Computed values

## Ta₅Co (100) surface (C2/m, No. 12), film thickness 19.2 Å
hybrid DFT (HSE06) results
calculated Eg: 0.0 eV

## C₁₆H₆N₄O₄ (P2₁, No. 4)
PBE0 results
calculated Eg: 2.7 eV

## SnWO4 (P213)
r²SCANh results
calculated Eg: 4.7 eV
lab value: optical gap 2.91 eV (β, powder, microcubes)

## Sn₃TeSe₈ (R3̄m, No. 166), [112̄0], [0001] shear strain component = +2.25%
optB88-vdW results
calculated Eg: 0.0 eV

## Ca₂IrH₅ (I4mm, No. 107)
hybrid DFT (HSE06) results
calculated Eg: 1.6 eV

## HfSc₅Ru₄Ni₂ (I4/mmm, No. 139)
DFT (PBEsol) results
calculated Eg: 0.0 eV

## NaAlTe2 (C2)
hybrid DFT (HSE06) results
calculated Eg: 2.7 eV

## Na₂CdGe₂S₆ (Cc, No. 9), r2SCAN-optimized structure
LAK results
calculated Eg: 3.1 eV

## ordered ZnTe₀.₅S₀.₅ (I4̄2d, No. 122)
hybrid DFT (HSE06) results
calculated Eg: 2.5 eV
lab value: ZnTe0.5S0.5 (alloy): band gap 2.36 eV

## ordered Sn₀.₈Ge₀.₂SSe (Cm, No. 8)
HISS+SOC results
calculated Eg: 1.5 eV

## YAl₂C₂ (P3̄m1, No. 164)
DFT (r2SCAN) results
calculated Eg: 0.0 eV

## Pb₆S₂Se₃Te (P2/m, No. 10)
hybrid DFT (HSE06) results
calculated Eg: 0.8 eV

## ordered LiSn₀.₅Ge₀.₅S₂ (Cm, No. 8), (100) biaxial strain, ε = -0.5%
SCAN+rVV10 results
calculated Eg: 2.2 eV

## Ca₂Pd₃O₈ (C2/m, No. 12)
DFT (r2SCAN) results
calculated Eg: 1.4 eV

## LaMoN3 (Pna21)
hybrid DFT (HSE06) results
calculated Eg: 1.7 eV

## ordered Ga₀.₅Al₀.₅N (P3m1, No. 156)
GW (G0W0 from r²SCAN) results
calculated Eg: 4.7 eV